Computed values

Tm6MgS8 (Fm-3m, cubic) was studied in r2SCAN, where its conventional cell volume (60 atoms) equals 1252 Å³.
P2Cl4 (P21/c) was studied in rev-vdW-DF2, where its conventional cell volume (12 atoms) equals 322.7 Å³.
Within r2SCAN+D3(BJ), Sb4S3Se3 (P2_1/m, monoclinic) is found to have a conventional cell volume of 521.7 Å³ and a number of formula units Z of 2.
Within PBE, Ho2CoGa8 (P4/mmm, tetragonal) is found to have a conventional cell volume (11 atoms) of 198.8 Å³.
Ta2GaC (R3m, rhombohedral) was studied in r2SCAN, where its conventional cell volume (hexagonal axes) equals 169.6 Å³ and its number of formula units Z equals 3.
SrCaSe2 (R-3m, rhombohedral) was studied in r2SCAN, where its conventional cell volume (hexagonal axes, 12 atoms) equals 341.3 Å³ and its volume per atom equals 28.44 Å³.
Mg2Ir5BeB2 (P4/mbm) was studied in r2SCAN, where its conventional cell volume equals 244.2 Å³ and its number of formula units Z equals 2.
Ba3Nb2O8 (R-3, rhombohedral) was studied in r2SCAN, where its conventional cell volume (hexagonal axes) equals 680.9 Å³ and its number of formula units Z equals 3.
antifluorite Li2Te (Fm-3m) was studied in optB88-vdW, where its conventional cell volume equals 275.3 Å³ and its number of atoms in the cell equals 12.
TlSbO3 (P2_13, cubic) was studied in r2SCAN, where its conventional cell volume equals 1185 Å³, its number of formula units Z equals 16 and its volume per atom equals 14.81 Å³.
SmCrS3 (Pnma, orthorhombic) was studied in r2SCAN, where its conventional cell volume (Z = 4) equals 374.8 Å³.
Within r2SCAN, WN (Fm-3m) is found to have a conventional cell volume (Z = 4) of 81.89 Å³.
Within PBEsol, IrAu2Zn5 (I4/mmm) is found to have a conventional cell volume of 230.7 Å³ and a number of atoms in the cell of 16.
Au2Cu (P-3m1) was studied in LDA, where its conventional cell volume equals 45.06 Å³, its number of atoms in the cell equals 3 and its volume per atom equals 15.02 Å³.
AgAu3Hg4SeS3 (P1, triclinic) was studied in PBEsol, where its conventional cell volume equals 289.5 Å³, its number of formula units Z equals 1 and its volume per atom equals 24.13 Å³.
Within HSEsol, Sc6YInO12 (R-3, rhombohedral) is found to have a conventional cell volume (hexagonal axes, Z = 3) of 730.3 Å³ and a volume per atom of 12.17 Å³.
Y2Lu5GaN8 (P4/mmm, tetragonal) was studied in PET-OMat-S (machine-learned potential), where its conventional cell volume equals 215.1 Å³, its number of formula units Z equals 1 and its volume per atom equals 13.44 Å³.
Ir8Pt (I4/mmm, tetragonal) was studied in PBEsol, where its conventional cell volume (Z = 2) equals 254.8 Å³.
Within PET-OMat-S+D3(BJ) (machine-learned potential), PtGeS (Pca2_1, orthorhombic) is found to have a conventional cell volume (Z = 4) of 202.7 Å³.
Cu7Ag2 (P-31m) was studied in MACE-MPA-0 (machine-learned potential), where its conventional cell volume equals 121.5 Å³ and its number of formula units Z equals 1.
Within r2SCAN, Ta12MoO33 (C2, monoclinic) is found to have a conventional cell volume (92 atoms) of 1271 Å³.
Within N12-SX, CaAl2Bi2 (R-3m, rhombohedral) is found to have a conventional cell volume (hexagonal axes, 15 atoms) of 447.1 Å³.
Within MACE-MPA-0 (machine-learned potential), Na2SO (P31m, trigonal) is found to have a conventional cell volume of 215.3 Å³, a number of formula units Z of 3 and a volume per atom of 17.94 Å³.
Within WC, GaYN2 (P-4m2, tetragonal) is found to have a conventional cell volume (4 atoms) of 58.71 Å³ and a volume per atom of 14.68 Å³.